{"compound": "Hf2Ta2O9", "space_group": "P2/m, monoclinic", "method": "r²SCAN, harmonic, at constant volume", "Cv (r2SCAN, harmonic, T = 298 K) [J/(mol K)]": 246}
{"compound": "V4B2SnGe", "space_group": "P-6m2, hexagonal", "method": "PBEsol+DMFT", "Sommerfeld constant [mJ/(mol K²)]": 16.792}